{"compound": "GeSbAsSe5", "space_group": "Pnma", "method": "r2SCAN+rVV10", "unit cell volume [Å³]": 848.3, "number of formula units Z": 4}
{"compound": "MgHfO3 (magnesium hafnium oxide)", "space_group": "Cm", "method": "SevenNet-l3i5 (machine-learned potential)", "unit cell volume [Å³]": 219.1, "number of formula units Z": 4, "volume per atom [Å³]": 10.96}
{"compound": "In3GaP4 (indium gallium phosphide)", "space_group": "P-43m", "method": "GGA-PBE", "unit cell volume [Å³]": 200.1, "number of atoms in the cell": 8}
{"compound": "Sc-V compound ScV2", "space_group": "P6/mmm", "method": "GGA-PBEsol", "unit cell volume (3 atoms) [Å³]": 47.83}
{"compound": "Ag-Cu-In compound AgCu2In", "space_group": "P-6m2", "method": "r2SCAN+D3(BJ)-ATM", "unit cell volume (4 atoms) [Å³]": 69.99}
{"compound": "Ti3FeNi2", "space_group": "P4/mmm", "method": "r²SCAN", "unit cell volume (6 atoms) [Å³]": 79.92}
{"compound": "SiGe", "space_group": "Cm", "method": "AM05", "unit cell volume [Å³]": 258.2, "number of formula units Z": 6}
{"compound": "Ag-Cu compound Ag4Cu3", "space_group": "I4/mmm", "method": "PET-MAD-S 1.6 (machine-learned potential)", "unit cell volume [Å³]": 207.7, "number of formula units Z": 2, "volume per atom [Å³]": 14.83}
{"compound": "B4AlP3As2", "space_group": "R3m", "method": "GFN1-xTB (tight binding)", "unit cell volume (hexagonal axes) [Å³]": 424.2, "number of atoms in the cell": 30}
{"compound": "Ti-Sn compound Ti3Sn", "space_group": "Pmmn", "method": "PET-OMAD-S (machine-learned potential)", "unit cell volume [Å³]": 139.0, "number of atoms in the cell": 8}
{"compound": "Pd-Au-In compound Pd4AuIn3", "space_group": "P4/mmm", "method": "r²SCAN", "unit cell volume (Z = 1) [Å³]": 136.3}
{"compound": "BiCdO2Cl", "space_group": "P21/m", "method": "optB88-vdW", "unit cell volume (Z = 2) [Å³]": 193.2}
{"compound": "Zr-Au-Zn compound ZrAuZn", "space_group": "P63/mmc", "method": "LDA", "unit cell volume (Z = 2) [Å³]": 100.1, "volume per atom [Å³]": 16.68}
{"compound": "beta-CoAl", "method": "AM05", "unit cell volume (Z = 1) [Å³]": 22.40}
{"compound": "CsK2NpCl6 (cesium potassium neptunium chloride)", "space_group": "P21/c", "method": "r2SCAN+U", "unit cell volume [Å³]": 715.6, "number of formula units Z": 2}
{"compound": "FeScGeSe5", "space_group": "P-1", "method": "r2SCAN+rVV10", "unit cell volume [Å³]": 834.2, "number of atoms in the cell": 32, "volume per atom [Å³]": 26.07}
{"compound": "PbSeS", "space_group": "P4/mbm", "method": "HSE", "unit cell volume (12 atoms) [Å³]": 305.0}
{"compound": "Na4CuTeO6", "space_group": "C2/c", "method": "r²SCAN", "unit cell volume [Å³]": 565.9, "number of formula units Z": 4}
{"compound": "GeTi3O8", "space_group": "R3m", "method": "AM05", "unit cell volume (hexagonal axes, 36 atoms) [Å³]": 844.9}
{"compound": "La6Al14Sn18Ge2Sb19", "space_group": "P-3m1", "method": "r²SCAN", "unit cell volume (Z = 1) [Å³]": 1888}
{"compound": "Zn3S2Se", "space_group": "P3m1", "method": "GGA-PBEsol", "unit cell volume (6 atoms) [Å³]": 121.6}
{"compound": "Ba2CuO2F", "space_group": "R-3m", "method": "r2SCAN+D3(BJ)-ATM", "unit cell volume (hexagonal axes, 18 atoms) [Å³]": 382.5}
{"compound": "Li2MgFe2O5 (lithium magnesium iron oxide)", "space_group": "R-3m", "method": "r2SCAN+U", "unit cell volume (hexagonal axes) [Å³]": 1193, "number of formula units Z": 12}
{"compound": "V2PdAg", "space_group": "P4/mmm", "method": "HSE", "unit cell volume (Z = 1) [Å³]": 57.44}
{"compound": "Ti-Al compound Ti5Al2", "space_group": "C2/m", "method": "GGA-PBEsol", "unit cell volume (Z = 2) [Å³]": 226.1}
{"compound": "ZnHF", "space_group": "F-43m", "method": "GGA-PBE", "unit cell volume (Z = 4) [Å³]": 121.8}
{"compound": "YGeBi", "space_group": "Cmcm", "method": "SevenNet-0 (machine-learned potential)", "unit cell volume (12 atoms) [Å³]": 316.1, "volume per atom [Å³]": 26.34}
{"compound": "BaSrBiBr (barium strontium bismuth bromide)", "space_group": "R-3m", "method": "MS0", "unit cell volume (hexagonal axes, 24 atoms) [Å³]": 1024}
{"compound": "In12Ga11Ge2P23", "space_group": "P3m1", "method": "r2SCANh", "unit cell volume [Å³]": 1105, "number of atoms in the cell": 48, "volume per atom [Å³]": 23.02}
{"compound": "Cu2In2SeSTe2", "space_group": "C2", "method": "vdW-DF3-opt1", "unit cell volume [Å³]": 418.2, "number of formula units Z": 2}
{"compound": "KCoF4 (potassium cobalt fluoride)", "space_group": "C2/c", "method": "r2SCAN+U", "unit cell volume (24 atoms) [Å³]": 330.5}
{"compound": "MnNi5", "space_group": "Cmmm", "method": "MACE-MPA-0 (machine-learned potential)", "unit cell volume [Å³]": 135.1, "number of formula units Z": 2, "volume per atom [Å³]": 11.26}